Crystal; Space group; Functional; Result
monoclinic BaCuBSe3; C2/m, monoclinic; SevenNet-l3i5 (machine-learned potential); "conventional cell volume 608.2 Å³; number of atoms in the cell 24"
cubic Li-Mg-Zr-Au compound LiMgZrAu; F-43m, cubic; DFT (PBEsol); "conventional cell volume 279.4 Å³; number of formula units Z 4"
monoclinic Mg2PbGeP2As2; C2, monoclinic; vdW-DF2; "conventional cell volume 446.7 Å³; number of atoms in the cell 16; volume per atom 27.92 Å³"
BeSO4; I-4; DFT (PBEsol); "conventional cell volume 141.6 Å³; number of formula units Z 2"
rhombohedral copper aluminum gallium oxide (CuAl4GaO8); R3m, rhombohedral; r2SCAN+D3(BJ); "conventional cell volume (hexagonal axes, 42 atoms) 392.2 Å³; volume per atom 9.338 Å³"
monoclinic DyBiSbAsSe6; P21/m, monoclinic; r2SCAN+rVV10; conventional cell volume (Z = 2) 529.6 Å³
tetragonal thallium silver fluoride (TlAgF4); I41/amd, tetragonal; r2SCAN meta-GGA; conventional cell volume (Z = 4) 335.0 Å³
hexagonal titanium tantalum nitride (TiTa3N6); P63/mcm, hexagonal; r2SCAN meta-GGA; "conventional cell volume 236.8 Å³; number of atoms in the cell 20"
Ba2IrC2; P-3m1; DFT (PBE); "conventional cell volume 119.5 Å³; number of formula units Z 1"
trigonal ordered Cd0.5Zn0.5S0.75Te0.25; P3m1, trigonal; PET-OMAD-S+D3(BJ) (machine-learned potential); "conventional cell volume (8 atoms) 184.9 Å³; volume per atom 23.11 Å³"
orthorhombic niobium molybdenum oxide (NbMo3O8); C222, orthorhombic; SevenNet-l3i5 (machine-learned potential); conventional cell volume (Z = 2) 334.8 Å³
monoclinic Ba2Ca3Si2N6; C2/c, monoclinic; r2SCAN meta-GGA; "conventional cell volume 843.4 Å³; number of formula units Z 4"
CaZn2Sb2; P-3m1; SevenNet-0 (machine-learned potential); "conventional cell volume 131.6 Å³; number of atoms in the cell 5"
trigonal rubidium sodium palladium carbide (RbNaPdC2); P3m1, trigonal; vdW-DF-cx; "conventional cell volume (Z = 1) 115.7 Å³; volume per atom 23.13 Å³"
B1 CdO; -; SevenNet-0 (machine-learned potential); conventional cell volume (Z = 4) 109.5 Å³
Li4Fe2O5; Cmmm; r2SCAN+U; "conventional cell volume (Z = 2) 202.4 Å³; volume per atom 9.200 Å³"
orthorhombic nickel iron oxide (NiFe2O4); Pmma, orthorhombic; r2SCAN+U; "conventional cell volume 440.2 Å³; number of formula units Z 6"
tetragonal Pb2OF2; P42/nmc, tetragonal; DFT (PBEsol); "conventional cell volume 379.3 Å³; number of atoms in the cell 20"
K2Lu4TaNbO12; Cm; HSE06 hybrid DFT; conventional cell volume (40 atoms) 541.7 Å³
MgSiSb2; I-42d; PET-OMAD-S (machine-learned potential); conventional cell volume (Z = 4) 476.9 Å³
orthorhombic ordered In0.4Ga0.6As; Imm2, orthorhombic; DFT (PBEsol); conventional cell volume (20 atoms) 496.0 Å³
La2Ni9Sb; Cmmm; r2SCAN meta-GGA; "conventional cell volume 356.2 Å³; number of atoms in the cell 24"
Tl7Sn3; C2/m; DFT (PBEsol); "conventional cell volume 559.7 Å³; number of atoms in the cell 20; volume per atom 27.98 Å³"
trigonal Pt-In compound Pt2In3; P-3m1, trigonal; PET-OMat-S (machine-learned potential); conventional cell volume (5 atoms) 104.2 Å³
orthorhombic lead tin magnesium selenide (PbSnMgSe3); Imm2, orthorhombic; r2SCAN meta-GGA; conventional cell volume (Z = 2) 312.5 Å³
hexagonal magnesium zirconium sulfide (Mg3ZrS4); P63/mmc, hexagonal; r2SCAN meta-GGA; "conventional cell volume (16 atoms) 282.1 Å³; volume per atom 17.63 Å³"
orthorhombic zirconium tin selenide (ZrSnSe4); Cmc21, orthorhombic; r2SCAN+rVV10; "conventional cell volume 637.4 Å³; number of atoms in the cell 24; volume per atom 26.56 Å³"
BeZn2SeTe2; Imm2; r2SCAN meta-GGA; conventional cell volume (12 atoms) 293.6 Å³
tetragonal Y-Mg-Sn compound YMgSn2; P4/mmm, tetragonal; r2SCAN meta-GGA; "conventional cell volume (Z = 1) 98.52 Å³; volume per atom 24.63 Å³"
orthorhombic potassium scandium boride (KSc8B12); Pmma, orthorhombic; r2SCAN+rVV10; conventional cell volume (Z = 2) 607.3 Å³
YHfPdCu; F-43m; HISS; conventional cell volume (Z = 4) 312.3 Å³
monoclinic lanthanum scandium oxide (LaScO3); P21/m, monoclinic; DFT (PBE); conventional cell volume (Z = 2) 162.4 Å³